Calculations on Y₃IrPd₂Sn₃ intermetallic (P6̄2m, no. 189) with r²SCAN yield an yttrium 4d occupation number per atom of 2.0, an E_F-referenced center of mass of the occupied Y 4d partial DOS of -2.33 eV, an iridium 5d occupation number per atom of 8.1, an E_F-referenced center of mass of the occupied Ir 5d partial DOS of -2.63 eV, a palladium 4d occupation number per atom of 9.3 and an E_F-referenced center of mass of the occupied Pd 4d partial DOS of -3.37 eV.

Calculations on electron carriers in Bi₂Se₂S (R3m, no. 160) with r2SCAN + spin-orbit coupling (remark: The undoped crystal's own electrons and holes change the coefficient by 10 μV/K or more up to 10¹⁹ per cm³ at 600 K and up to 10¹⁹ at 900 K, and the second set's often at heavier doping and lower temperature too. Those values hang on the gap, and on giving electrons and holes the same relaxation time. r2SCAN usually makes a gap too narrow. HSE06 gives these bands a gap of 0.38 eV) yield a S at carrier concentration 1e+18 cm⁻³ and T = 900 K of -73 uV/K, a S at carrier concentration 1e+19 cm⁻³ and T = 900 K of -129 uV/K and a S at carrier concentration 1e+20 cm⁻³ and T = 900 K of -124 uV/K.